We ran HSE06 + SOC on MgZnSi2As4 in I-4, tetragonal and found that its S (undoped, τ ∝ 1/DOS, 900 K) is -456 μV/K. We ran r²SCAN on Nd2OsO5 in I4/m, tetragonal (remark: 4f levels left out) and found that its energy above the ground-state hull is 0.0 meV/atom, its ρ_calc is 8.03 g/cm³, its M_tot (excl. 4f) is 0.00 μB per formula unit and its formation energy with SOC is -2.768 eV per atom. When C16H14BrNO2 in P2_1, monoclinic is calculated with r²SCAN+rVV10, the energy above the ground-state hull is 251 meV/atom, the E_coh per atom is 5.04 eV per atom and the ρ_calc is 1.61 g/cm³. When ZrNi6Zn5 in P2/m is calculated with r²SCAN, the ε″ (interband, 3 eV) is 14 and the ε″ (interband, 5 eV) is 8.2.